Cu3Au-type ScIr3 / HSE06 / density of states within about 0.2 eV of the Fermi energy: 0.683 states/eV per atom / average Fermi velocity: 5.574 10⁵ m/s
CuMg9O10 [C2/m] / r²SCAN / formation energy relative to the convex hull: 29 meV atom⁻¹ / cohesive energy E_c: 5.11 eV/atom / mass per unit volume: 3.94 g/cm3